Calculated properties

r2SCAN+rVV10 gives Si7AsH7 (Pm) a formation enthalpy of 0.03 eV per atom.

DFT (r2SCAN) gives ScZrPS (R3m) a formation enthalpy of -1.78 eV per atom.

DFT (PBEsol) predicts that B27-TiB has a formation enthalpy of -0.89 eV per atom. Experimentally, it has a formation enthalpy of -0.83044 eV/atom (298 K).

DFT (r2SCAN) predicts that Li2Cu3AlO6 (C2/m) has a formation enthalpy of -1.60 eV per atom.

r2SCAN+U gives Pb$_{2}$NiMnO$_{6}$ (R3) a formation enthalpy of -1.33 eV per atom.

r2SCAN+D4 gives As$_{4}$Te$_{5}$I$_{2}$ (R$\bar{3}$m) a formation enthalpy of -0.05 eV per atom.

r2SCANh predicts that LiMgP (Pnma) has a formation enthalpy of -0.91 eV per atom.

DFT (r2SCAN) gives NaVW$_{2}$O$_{8}$ (P2) a formation enthalpy of -2.39 eV per atom.